Calculated properties

Calculations on La2Rh4SnGe3 in No. 115 with r2SCAN yield an elastic modulus c11 of 192 GPa, an elastic modulus c12 of 94.8 GPa, an elastic modulus c13 of 116 GPa, an elastic modulus c33 of 183 GPa, an elastic modulus c44 of 53.2 GPa and an elastic modulus c66 of 49.7 GPa. With RPA+ on r²SCAN's orbitals, we obtain for Ni interstitial migration in rutile TiO2 (+2 charge state, unpaired electrons: 2) (remark: By the program's test, r2SCAN's top is a crossing of two electronic states, and not a smooth saddle; this method missed its lab check) an activation energy for migration along [0 0 1] of 0.88 eV. Calculations on TaMo2O8 in Cm with HSE06 yield a maximum absolute local magnetic moment on Mo (atomic-sphere integration) of 0.38 Bohr magnetons. With r2SCAN, we obtain for Co2SnP in No. 59 a color coordinate L* of 74, a CIELAB a* of 4, a colour coordinate b* of 5 and a C*_ab of 6. Calculations on a Ni atom occupying a Zn lattice site in Ti2ZnN in No. 194 (substitution level 1/8) with r2SCAN yield an a-axis length of 2.993 Å, a unit-cell parameter c of 13.26 Å, an average distance from the impurity site to the 12 nearest atoms of 2.860 Å and an atomic volume change ΔΩ/Ω_0 of -1.181 %. Calculations on ScRhAu2 in No. 139 with PET-OMat-S (machine-learned potential) yield a lowest zone-center optical phonon frequency (negative if imaginary) of 76.88 cm-1. With r2SCAN, we obtain for W2Ir9Pd in No. 123 a Fermi-level density of states g(E_F) in the presence of SOC of 0.56 per eV per atom. With HSE06, we obtain for the Lu vacancy in Lu3Ga5O12 in No. 230 a trap level E_t − E_v (-3/-2) of 1.73 eV and a trap depth E_c − E_t (-3/-2) of 3.48 eV. With SevenNet-l3i5+D3(BJ) (machine-learned potential), we obtain for TlCl2Br in No. 8 (external pressure of 1.5 GPa) a lowest zone-center optical phonon frequency (negative if imaginary) of 30.85 cm-1. With r²SCAN shifted to the HSE06 gap, we obtain for Sc2O2S in P63/mmc a long-wavelength limit of the optical refractive index n_∞ of 2.36, an electronic dielectric constant of 5.55, a n(589 nm) of 2.45, a long-wavelength birefringence of 0.034, a 589 nm birefringence of 0.034 and an Abbe value of 19. Calculations on Sb3AsSe6 in P21/m with r²SCAN+rVV10 yield a Sb 5s orbital occupancy per atom of 1.9, a Sb 5s-band center vs. VBM (occupied states) of -8.71 eV, a Sb 5p orbital occupancy per atom of 2.5, an As 4s orbital occupancy per atom of 1.9, an As 4s-band center vs. VBM (occupied states) of -11.02 eV and an As 4p orbital occupancy per atom of 2.8. Calculations on La3Ni2Si3 in No. 63 with r2SCAN yield a formation enthalpy of -0.74 eV/atom. Calculations on γ-InSe in No. 160 with r²SCAN+SOC (remark: The undoped crystal's own electrons and holes change the coefficient by 10 μV/K or more up to 10¹⁸ per cm³ at 900 K, and the second set's often at heavier doping and lower temperature too. Those values hang on the gap, and on giving electrons and holes the same relaxation time. r2SCAN usually makes a gap too narrow. HSE06 gives these bands a gap of 1.13 eV) yield an intrinsic Seebeck coefficient along the a axis at 600 K of -611 μV/K, an intrinsic Seebeck coefficient along the a axis at 900 K of -419 μV/K and an undoped c-axis Seebeck coefficient at 600 K of -20 μV/K. Calculations on C25H35NO4 in P1 with r²SCAN+rVV10 yield an elastic modulus c45 of -0.3 GPa, an elastic modulus c46 of 0.2 GPa and an elastic modulus c56 of -0.1 GPa. With r²SCAN+rVV10, we obtain for Rb3UNp2S6 in No. 12 a local magnetic moment on U of 2.53 Bohr magnetons and a local magnetic moment on Np of 3.69 Bohr magnetons. Calculations on Bi12NiTa3O28 in No. 1 with HSEsol (remark: the magnetic order is undecided) yield a magnetization M of 0.02 μB per atom. Calculations on HfTiN2 in No. 166 with r2SCAN yield a bulk modulus B of 274 GPa. Calculations on holes in AgC3N2H6S in P-1 with HSE06+SOC yield a Seebeck coefficient α for a doping density of 1e+18/cm³ at 300 K of 708 μV/K, a Seebeck coefficient α for a doping density of 1e+19/cm³ at 300 K of 510 μV/K, a Seebeck coefficient α for a doping density of 1e+20/cm³ at 300 K of 313 μV/K and a Seebeck coefficient α for a doping density of 1e+21/cm³ at 300 K of 129 μV/K. With r2SCAN, we obtain for Rh7Pt in No. 225 a bulk modulus B of 282 GPa. Calculations on HfAuCl6 in No. 2 with rVV10 yield a lowest zone-center optical phonon frequency (negative if imaginary) of 56.82 cm-1. With r²SCAN+U, we obtain for rutile-type NiF2 (T = 600 K) a κ_lat of 8.1 W/(m K), an isotope-pure lattice thermal conductivity (LTC) of 8.1 W/(m K), a lattice thermal conductivity κ_L for 100 nm grains of 6.6 W/(m K), a phonon thermal diffusivity of 2.3 mm²/s, a C_V of 3.55 MJ/(m³ K) and a heat-capacity-weighted anharmonic phonon linewidth as a percentage of frequency of 3.3. With r²SCAN+rVV10, we obtain for a Sr8P5I(100) slab in No. 82 (remark: perhaps lowered by a distortion) a surface energy γ of 0.85 J m-2. Calculations on TaTiVSnS8 in No. 10 with r²SCAN+D3(BJ) yield a mass per unit volume of 4.481 g/cm^3, a mean NN distance of 2.445 Å, an a-axis length of 6.061 Å, a lattice parameter b of 3.460 Å, a unit-cell parameter c of 11.57 Å and a β (conventional cell) of 90.38 °. Calculations on A15 Mo3Ge in Pm-3n (at 300 K) with r2SCAN (remark: metallic, and in good metals electrons carry most of the heat; the lattice part leaves out scattering by electrons, so may be too high) yield an electronic thermal conductivity from the Wiedemann–Franz law at 300 K of 48 W/(m K), a κ_lat of 27 W/(m K), an isotope-pure lattice thermal conductivity (LTC) of 37 W/(m K), a lattice thermal conductivity κ_L for 100 nm grains of 17 W/(m K), a phonon thermal diffusivity of 10 mm²/s, a C_V of 2.55 MJ/(m³ K) and a heat-capacity-weighted anharmonic phonon linewidth as a percentage of frequency of 0.22. Calculations on A15 W (biaxial ε_∥ = +1.5%, (001) plane) with PBEsol yield a lowest zone-center optical phonon frequency (negative if imaginary) of 94.24 cm-1. With r2SCAN, we obtain for Y2GaSi2 in No. 12 a DOS at the Fermi level of 0.37 per eV per atom. Calculations on Cs3AuF2 in No. 26 with r²SCAN+rVV10 yield a distance to the convex hull of 56 meV atom⁻¹, a cohesive energy of 3.32 eV/atom, a mass per unit volume of 5.56 g/cm^3 and a formation energy with SOC of -1.976 eV/atom. With r2SCAN, we obtain for Sr4Mg3Ag in No. 123 an Ag 4d orbital occupancy per atom of 9.9 and an occupied Ag 4d band center relative to the Fermi level of -4.73 eV. With r²SCAN+U, we obtain for CaWSbO6 in No. 15 an elastic modulus c11 of 203 GPa, an elastic modulus c12 of 164 GPa, an elastic modulus c13 of 59.4 GPa, an elastic modulus c22 of 228 GPa, an elastic modulus c23 of 53.9 GPa and an elastic modulus c33 of 104 GPa. Calculations on LaYRh4 in No. 216 with r2SCAN yield an unscreened free-carrier plasma energy ħω_p of 3.42 eV, a lowest volume plasmon energy E_p of 10.22 eV, a localized surface plasmon resonance quality factor −ε_1/ε_2 at 633 nm of 0.48, a total solar absorptance of an opaque surface of 35 %, a T_vis of a 10 nm film of 22 % and an absorptive part ε_2 of the interband dielectric function averaged from 800 to 2500 nm of 59. Calculations on a S self-interstitial in B3 BeS with r²SCAN with HSE06 band edges yield a ZPL of the conduction-band-to-defect transition (initial charge state +1) of 3.22 eV, a structural relaxation energy after a defect of charge +1 captures an electron of 0.41 eV, a mean phonon energy E_ph for capture of an electron by the +1 charge state of 65 meV, a lower-bound estimate of the Huang–Rhys parameter S for electron trapping in charge state +1 of 6.3, a configuration-coordinate crossing-point barrier for electron capture by the +1 charge state of 4.81 eV and a vertical emission energy for radiative electron capture by the +1 state of 2.81 eV. With r²SCAN shifted to the HSE06 gap, we obtain for Na2SbB3O8 in No. 14 a long-wavelength limit of the optical refractive index n_∞ of 1.63, an electronic dielectric constant of 2.65, a n(589 nm) of 1.64, a long-wavelength birefringence of 0.049, a 589 nm birefringence of 0.052 and an Abbe value of 62.